Compound, Space group, Theory, Remark, Magnetic moment [μB per formula unit]
LiCuCoF6, "Cmm2, #35", DFT (r2SCAN), -, 0.00
TiNbO4, I-4m2, WC, -, 0.59
Sc16PtCu32Ga15, "Im-3m, #229", DFT (r2SCAN), -, 0.00
BaLaMnO4, "Aem2, #39", PBE+U, another spin order may be lower, 4.00
Fe3GaSi2, "P6/mmm, #191", PBEsol+SOC, -, 0.00
LiYb2OsO6, "P21/c, #14", DFT (r2SCAN), -, 0.00
Fe2CoPt3, "Cmmm, #65", DFT-PBEsol, -, 8.78
CeMnGe, "P4/nmm, #129", DFT (r2SCAN), -, 0.00
UNi2B2, "I4/mmm, #139", DFT (r2SCAN), -, 0.00
antiperovskite Fe3RhN, -, LDA (VWN), -, 8.13
LiCe2Os3, "C2/m, #12", DFT (r2SCAN), the magnetic order is undecided, 1.04
Ta3CrAl2C, "Fd-3m, #227", DFT (r2SCAN), -, 1.86
MnS, R-3m, TASK, -, 0.00
FeV2InN, P4/mmm, rMGGAC, another spin order may be lower, 2.20
VPtSe4, "P2/m, #10", PBE+D3(BJ), another spin order may be lower, 1.23
TiCoNiAl, P4mm, DFT-PBE, another spin order may be lower, 0.85
CuCr2Se3Br, "Ima2, #46", DFT (r2SCAN), -, 6.00
Cs3RbSc12Hf8N24, "P-3m1, #164", DFT (r2SCAN), -, 0.00
TlLuTe2, "R-3m, #166", r²SCAN+rVV10, -, 0.00
TiFe2Cr, "P4/mmm, #123", DFT-PBEsol, another spin order may be lower, 1.79
NiIn2AlO6, "R3, #146", DFT-PBEsol, another spin order may be lower, 1.0
TlFeS2, Ima2, hybrid DFT (HSE06), -, 0.00
CuSeO3, P-1, r²SCAN+D3(BJ), not the ground state, 1.0
Cs2BaPbF6, "P21/c, #14", DFT (r2SCAN), -, 0.00
1T-GeI2, -, HSE06+D3, -, 0.00
Rb2VTe2S, "P-1, #2", r²SCAN+rVV10, -, 0.00
CaGaP, Pnma, r²SCANh, -, 0.00
Na2ZnV2O7, P-421m, hybrid DFT (HSE06), -, 0.00
normal spinel MgAl2O4, -, hybrid DFT (HSE06), -, 0.00
MgCd3S4, "I-42m, #121", DFT (r2SCAN), -, 0.00
Cs2CrFeCl6, C2/m, hybrid DFT (HSE06), other calculations of this phase find no net moment, 8.0
CaPd4Al, "P6/mmm, #191", DFT (r2SCAN), -, 0.00